Calculated properties

MACE-MPA-0 (machine-learned potential) predicts that SSe<sub>3</sub>Ti<sub>2</sub> (Pmm2) (remark: doubtful: it includes the strain energy of another functional's geometry) has a ΔE<sub>f</sub> of -1.05 eV per atom.